{"compound": "PtS2Cl2", "space_group": "C2/m", "method": "vdW-DF3-opt2", "formation energy from the elements [eV atom⁻¹]": -0.6}
{"compound": "triclinic C8H16N4S2", "space_group": "P-1, #2", "method": "r2SCAN+rVV10", "formation energy from the elements [eV atom⁻¹]": -0.1}
{"compound": "AgAlO2", "space_group": "I-42d", "method": "r²SCAN", "formation energy from the elements [eV atom⁻¹]": -2.1}
{"compound": "WNi6Ag", "space_group": "P4/mmm", "method": "r²SCAN", "formation energy from the elements [eV atom⁻¹]": 0.1}
{"compound": "tetragonal scandium hafnium tantalum oxide ScHfTaO6", "space_group": "P42nm, #102", "method": "r2SCAN+D3(BJ)-ATM", "formation energy from the elements [eV atom⁻¹]": -3.6}
{"compound": "monoclinic intermetallic W2Rh4Pt3", "space_group": "C2/m, #12", "method": "r²SCAN", "formation energy from the elements [eV atom⁻¹]": -0.2}
{"compound": "tetragonal manganese nickel germanide MnNi14Ge", "space_group": "P4/mmm, #123", "method": "r²SCAN", "formation energy from the elements [eV atom⁻¹]": -0.1}
{"compound": "orthorhombic bismuth beryllium chloride Bi2Be3Cl12", "space_group": "Amm2, #38", "method": "rev-vdW-DF2", "formation energy from the elements [eV atom⁻¹]": -1.3}
{"compound": "tetragonal cesium potassium sulfide CsK3S2", "space_group": "P-4m2, #115", "method": "MACE-MPA-0 (machine-learned potential)", "formation energy from the elements [eV atom⁻¹]": -1.0}
{"compound": "orthorhombic intermetallic Zr3Pd3Al2Ga", "space_group": "Amm2, #38", "system": "Amm2-ordered, unlike-pair fraction 50%", "method": "SCAN", "remark": "doubtful: it includes the strain energy of another functional's geometry", "formation energy from the elements [eV atom⁻¹]": -0.9}
{"compound": "orthorhombic rubidium thallium gold iodide RbTlAu2I4", "space_group": "I222, #23", "method": "r2SCAN+rVV10", "formation energy from the elements [eV atom⁻¹]": -0.6}
{"compound": "monoclinic manganese titanium sulfide MnTiS4", "space_group": "C2/m, #12", "method": "r2SCAN+rVV10", "formation energy from the elements [eV atom⁻¹]": -1.1}
{"compound": "rhombohedral Pb4SSe2Te", "space_group": "R3m, #160", "system": "R3m-ordered, unlike-pair fraction 10%", "method": "GAM", "remark": "doubtful: it includes the strain energy of another functional's geometry", "formation energy from the elements [eV atom⁻¹]": -0.4}
{"compound": "CrVO4-type InPO4", "space_group": "Cmcm, #63", "method": "r2SCAN+D3(BJ)", "remark": "doubtful: it relaxed to a cell whose proportions differ from the given one's by over 8%", "formation energy from the elements [eV atom⁻¹]": -2.2}
{"compound": "rhombohedral cesium potassium indium fluoride CsK2In3F12", "space_group": "R-3m, #166", "method": "r²SCAN", "formation energy from the elements [eV atom⁻¹]": -2.9}
{"compound": "trigonal Zn2CdSe2Te", "space_group": "P3m1, #156", "method": "PBEsol", "formation energy from the elements [eV atom⁻¹]": -0.5}